DFT results

formula & space group & functional & formation energy [eV per atom] \\
\hline
La3Rh4Sn2 & C2/m & r²SCAN & -0.81 \\
NbMoMn3P5 & Pnma & r²SCAN+rVV10 & -0.71 \\
AgTeO3 & P2_1/m & r²SCAN & -0.80 \\
Ni5Au2Sn & I4/mmm & SevenNet-0 (machine-learned potential) & -0.04 \\
Ga6AsBi5 & R3 & r²SCAN & -0.06 \\
Zr2V12P7 & P-6 & r²SCAN & -0.98 \\
FrCrSe2 & R-3m & r²SCAN & -1.01 \\
Ti2GaB3 & Imm2 & r²SCAN+D3(BJ) & -0.64 \\
Rb3Na2LiI6 & C2/m & r²SCAN+rVV10 & -1.54 \\
NaCaInF6 & P3 & SevenNet-0 (machine-learned potential) & -2.99 \\
MgHg3SeSTe2 & Pm & r²SCAN & -0.46 \\
InAsTe3 & C2/m & HSE06 & -0.12 \\
SrCdGa4O8 & Imm2 & r²SCAN & -2.12 \\
CsTl2Cu2F7 & Immm & r²SCAN & -2.05 \\
Cs2RbPaO4 & P2/m & r²SCAN & -2.57 \\
Cu3ZnCo4O12 & Im-3 & r²SCAN+U & -0.89 \\